DFT results

According to vdW-DF-cx, TaNbCo6 (space group Fm-3m) (+2% (110) biaxial strain) has an electronic DOS in a window of about ±0.2 eV centered on the Fermi energy of 1.036 states/eV per atom, a strain energy of 14.47 meV atom⁻¹ and an average in-plane stress (tensile positive) of 9.992 GPa.
According to r2SCAN+rVV10, K3Tl2Br5 (space group C2/m) has a bromine 4p band centre (filled states only, valence band top at zero) of -1.14 eV.
At the r2SCAN+D4 level, the (101) surface of As2Se6S (space group C2/m) shows a surface energy σ of 0.32 J/m^2.
According to rVV10+SOC, Ba2HfS2Se2 (space group I4/mmm) (-1.2% (001) biaxial strain) has a wavenumber of the lowest-lying optical phonon at the Brillouin zone centre (negative if imaginary) of 58.63 1/cm.
According to r2SCAN meta-GGA, ThTaN3 (space group Pnma) has a mass density of 11.53 g/cm³, a ΔE vs. competing phases of -174 meV atom⁻¹ and an E_coh of 7.34 eV atom⁻¹.
According to r2SCAN meta-GGA, YRhAl (space group Pnma) has a superconducting Tc for a Coulomb pseudopotential of 0.10 of 2.2 K and a superconducting Tc for a Coulomb pseudopotential of 0.16 of 0.76 K.
Measurements on CoS2 (Pa-3) find a saturation moment per atom of 0.27 μB (pyrite, given as unpaired electrons per Co, saturation magnetization). According to HSEsol, pyrite cobalt disulfide has a total magnetic moment per atom of 0.33 μ_B/atom.
According to r2SCAN+rVV10, CaZrTi2O7 (space group P-1) has a shear modulus of 95 GPa and a Young's modulus of elasticity of 242 GPa.